DFT results

When Co2Pt2IrAl [P4mm] is calculated with PBEsol, the cell volume is 78.29 Å³, the number of formula units Z is 1 and the volume per atom is 13.05 Å³.
We ran SevenNet-l3i5 (machine-learned potential) on TmS [Fm-3m] and found that its unit cell volume is 160.2 Å³, its number of atoms in the cell is 8 and its volume per atom is 20.02 Å³.
We ran PET-OMAD-S (machine-learned potential) on Y6InAlN8 [P-42m] and found that its cell volume (16 atoms) is 263.9 Å³.
We ran r2SCAN on NbMoO4 [I41md] and found that its unit cell volume (24 atoms) is 283.4 Å³ and its volume per atom is 11.81 Å³.
We ran PBEsol on HfZr3O8 [P-4m2] and found that its cell volume V is 132.3 Å³ and its number of formula units Z is 1.
We ran PBEsol on Ca2CdSb2 [Pnma] and found that its cell volume V (20 atoms) is 569.6 Å³ and its volume per atom is 28.48 Å³.
When WB2O5 [P21/c] is calculated with r²SCAN+U, the conventional cell volume is 273.0 Å³ and the number of atoms in the cell is 32.
When In4B2AsP5 [Cm] is calculated with PET-OMAD-S (machine-learned potential), the unit cell volume is 487.1 Å³ and the number of atoms in the cell is 24.
When Cs4PbSBr4 [Pmm2] is calculated with r²SCAN+rVV10, the conventional cell volume (20 atoms) is 727.0 Å³.
When NiGe2 [Cmce] is calculated with r2SCAN, the cell volume V is 355.4 Å³, the number of atoms in the cell is 24 and the volume per atom is 14.81 Å³.
When Ti3AlC2 [P63/mmc] is calculated with PET-OMAD-S (machine-learned potential), the unit cell volume (Z = 2) is 149.1 Å³ and the volume per atom is 12.43 Å³.
We ran HSEsol on LaZn3Sb3 [R-3] and found that its unit-cell volume (hexagonal axes) is 1112 Å³, its number of formula units Z is 6 and its volume per atom is 26.47 Å³.
We ran OFR2 on Ca2SSe [P4/mmm] and found that its conventional cell volume is 95.51 Å³, its number of formula units Z is 1 and its volume per atom is 23.88 Å³.
When HgZnGaP2 [P2/m] is calculated with PET-OMAD-S (machine-learned potential), the unit-cell volume is 91.23 Å³, the number of atoms in the cell is 5 and the volume per atom is 18.25 Å³.
When Fe4Pt3Pd [C2/m] is calculated with PBEsol, the unit-cell volume (16 atoms) is 213.7 Å³ and the volume per atom is 13.36 Å³.
We ran PET-OMAD-S (machine-learned potential) on K2MgSiS4 [I-42m] and found that its volume of the unit cell is 364.2 Å³, its number of formula units Z is 2 and its volume per atom is 22.77 Å³.